Simulation summary

Compound & Space group & Theory & Result \\
\hline
O12 Sr4 Ti1 Zr3 & No. 2 & r2SCAN meta-GGA & mean vibrational wavenumber of the Sr sublattice 125 cm^-1; mean vibrational wavenumber of the Zr sublattice 233 cm^-1; mean vibrational wavenumber of the Ti sublattice 289 cm^-1; mean vibrational wavenumber of the O sublattice 380 cm^-1 \\
AgInGeSe4 & I-4 & r2SCAN+rVV10 & mean vibrational wavenumber of the Ag sublattice 77 cm^-1; mean vibrational wavenumber of the In sublattice 123 cm^-1; mean vibrational wavenumber of the Ge sublattice 198 cm^-1; mean vibrational wavenumber of the Se sublattice 146 cm^-1 \\
TiRuRhGa & F-43m & r2SCAN meta-GGA & phonon band center 202 cm^-1; Debye characteristic temperature from the first moment of the phonon spectrum 387 K; width of the largest phonon bandgap 0 cm^-1; vibrational energy at 0 K 37.5 meV atom⁻¹; isochoric specific heat capacity (298 K) 0.286 J g⁻¹ K⁻¹ \\
La6 Pd13 Zn4 & No. 229 & r2SCAN meta-GGA & mean vibrational wavenumber of the La sublattice 98 cm^-1; mean vibrational wavenumber of the Pd sublattice 108 cm^-1; mean vibrational wavenumber of the Zn sublattice 136 cm^-1 \\
F6 Fe1 Nb1 & No. 2 & r2SCAN+U & mean vibrational wavenumber of the Fe sublattice 211 cm^-1; mean vibrational wavenumber of the Nb sublattice 250 cm^-1; mean vibrational wavenumber of the F sublattice 272 cm^-1 \\
O24 P6 Ta3 Te1 & No. 146 & r2SCAN meta-GGA & phonon band center 479 cm^-1; Debye characteristic temperature from the first moment of the phonon spectrum 918 K; width of the largest phonon bandgap 285 cm^-1; vibrational energy at 0 K 89.0 meV atom⁻¹; isochoric specific heat capacity (298 K) 0.450 J g⁻¹ K⁻¹ \\
Sc2VO4(AsO4) & I-4m2 & r2SCAN meta-GGA & mean vibrational wavenumber of the Sc sublattice 251 cm^-1; mean vibrational wavenumber of the V sublattice 432 cm^-1; mean vibrational wavenumber of the As sublattice 337 cm^-1; mean vibrational wavenumber of the O sublattice 451 cm^-1 \\
K1 O12 P4 Y1 & No. 15 & r2SCAN meta-GGA & mean vibrational wavenumber of the K sublattice 102 cm^-1; mean vibrational wavenumber of the Y sublattice 183 cm^-1; mean vibrational wavenumber of the P sublattice 642 cm^-1; mean vibrational wavenumber of the O sublattice 528 cm^-1 \\